DFT results

We ran GAM on P-site Sb (Sb_P) (8-fold site) in La2P3Rh4Sc (P-4m2, #115) (1 out of 12) and found that its density of states within about 0.4 eV of the Fermi level is 0.686 states/eV per atom. When Si-site Ti (Ti_Si) in Hf5Si3 (P6_3/mcm, #193) (1 out of 12) is calculated with optB88-vdW, the density of states within about 0.4 eV of the Fermi level is 0.583 states/eV per atom. We ran OFR2 on Co7Pt (Fm-3m, #225) and found that its density of states within about 0.4 eV of the Fermi level is 1.075 states/eV per atom, its spin polarisation near the Fermi level is -69.99 %, its largest spin moment on one atom is 1.786 μB and its energy of mixing from Co and Pt in the Fm-3m structure is -3.879 meV/atom. We ran PBEsol on Rh-site Ni (Ni_Rh) in Al5Co4Rh (P4/mmm, #123) (1 out of 4) and found that its density of states within about 0.4 eV of the Fermi level is 0.497 states/eV per atom, its spin polarisation near the Fermi level is 2.91 %, its net spin moment of the cell is 0.667 μB and its largest spin moment on one atom is 0.159 μB.